Computed values

r2SCAN predicts that YCu4Si3 [P4/mmm] has a zz component of the Y electric-field-gradient tensor in its principal axis system of 1.86 ×10²¹ V/m², a η<sub>Q</sub>(Y) of 0.00, a zz component of the Cu electric-field-gradient tensor in its principal axis system of 1.59 ×10²¹ V/m², a η<sub>Q</sub>(Cu) of 0.33, a magnitude of C<sub>Q</sub>(Cu) of 8.46 MHz and a Cu NQR frequency ν<sub>NQR</sub> (highest line) of 4.31 MHz. r2SCAN+rVV10 predicts that SrLa<sub>2</sub>Te<sub>4</sub> [Imma] has a zz component of the Sr electric-field-gradient tensor in its principal axis system of -1.92 ×10²¹ V/m², a η<sub>Q</sub>(Sr) of 0.20, a magnitude of C<sub>Q</sub>(Sr) of 14.2 MHz and a Sr NQR frequency ν<sub>NQR</sub> (highest line) of 2.36 MHz. r2SCAN predicts that TaPtSi [Pnma] has a zz component of the Ta electric-field-gradient tensor in its principal axis system of -5.71 ×10²¹ V/m², a η<sub>Q</sub>(Ta) of 0.92, a magnitude of C<sub>Q</sub>(Ta) of 438 MHz, a Ta NQR frequency ν<sub>NQR</sub> (highest line) of 85.2 MHz and a η<sub>Q</sub>(Si) of 0.23. r2SCAN predicts that KGdTa<sub>2</sub>O<sub>7</sub> [P4/mmm] has a zz component of the K electric-field-gradient tensor in its principal axis system of 0.99 ×10²¹ V/m², a η<sub>Q</sub>(K) of 0.00, a magnitude of C<sub>Q</sub>(K) of 1.44 MHz, a K NQR frequency ν<sub>NQR</sub> (highest line) of 0.722 MHz, a zz component of the Gd electric-field-gradient tensor in its principal axis system of 4.59 ×10²¹ V/m² and a η<sub>Q</sub>(Gd) of 0.00.